formula, space group, theory, unit cell volume (Z = 8) [Å³]
ScSiO₃, P4₁2₁2, r²SCAN, 446.0